DFT results

PET-OMat-S (machine-learned potential) gives Ti5WAu2 in P-4m2 a bulk modulus of 156 GPa.